First-principles data

| formula | space group | system | method | remark | result |
|---|---|---|---|---|---|
| γ-trigermanium tetranitride | Fd-3m | Sb_Ge center, Wyckoff position 16d at (0.5, 0.5, 0.5), chemical potentials set by the host's decomposition phases | r2SCAN with HSE06 band edges | - | E_form at the VBM (q = +1) -0.19 eV; E_form at the VBM (q = 0) 3.22 eV |
| ZB indium monoarsenide | - | Fe_i center, optimal growth conditions for forming the defect | r2SCAN+rVV10 with HSE06 band edges | further charges may be stable | E_form at the VBM (q = +3) 1.44 eV; E_form at the VBM (q = +2) 1.13 eV; E_form at the VBM (q = +1) 1.54 eV |
| InGa3O6 | P-1 | Mg on In's site, in the growth that favours it most | r2SCAN with HSE06 band edges | further charges may be stable | E_form at the VBM (q = +1) 2.49 eV; E_form at the VBM (q = 0) 1.67 eV; E_form at the VBM (q = -1) 3.03 eV |
| grossular garnet Ca3Al2Si3O12 | - | Ti_Al center, optimal growth conditions for forming the defect | r2SCAN with HSE06 band edges | - | E_form at the VBM (q = +1) -3.75 eV; E_form at the VBM (q = -1) 6.47 eV; E_form at the VBM (q = -2) 14.01 eV |
| AgCuCdGeSe4 | I-4 | Sr_Ag center, optimal growth conditions for forming the defect | r2SCAN+rVV10 with HSE06 band edges | further charges may be stable | E_form at the VBM (q = +1) 1.14 eV; E_form at the VBM (q = 0) 1.95 eV |
| K4Na2Si6O15 | C2/c | Mg_Na center, optimal growth conditions for forming the defect | r2SCAN with HSE06 band edges | further charges may be stable | E_form at the VBM (q = +1) -4.01 eV; E_form at the VBM (q = 0) 1.77 eV |
| ZnZrNb2O8 | P2 | Al on Zn's site, in the growth that favours it most | r2SCAN with HSE06 band edges | further charges may be stable | E_form at the VBM (q = +1) -3.52 eV |
| Ba3As2P4O16 | C2/c | K on Ba's site, site 8f at 0.21 0.07 0.77, in the growth that favours it most | r2SCAN with HSE06 band edges | further charges may be stable | E_form at the VBM (q = 0) 1.09 eV; E_form at the VBM (q = -1) 2.67 eV |
| In2AlSb3 | I-4m2 | H_i center, optimal growth conditions for forming the defect | r2SCAN+rVV10 with HSE06 band edges | - | E_form at the VBM (q = +1) 1.42 eV; E_form at the VBM (q = -1) 2.15 eV |
| MgO | Fm-3m | interstitial Li, in the growth that favours it most | r2SCAN with HSE06 band edges | - | E_form at the VBM (q = +1) -1.23 eV; E_form at the VBM (q = 0) 5.26 eV |
| MgZnO2 | Pmc21 | Fe on Mg's site, in the growth that favours it most | r2SCAN with HSE06 band edges | - | E_form at the VBM (q = +1) -2.75 eV |
| K2LiAlH6 | R-3m | interstitial Li, in equilibrium with the phases into which the crystal would decompose | r2SCAN with HSE06 band edges | - | E_form at the VBM (q = +1) -1.01 eV; E_form at the VBM (q = 0) 2.58 eV |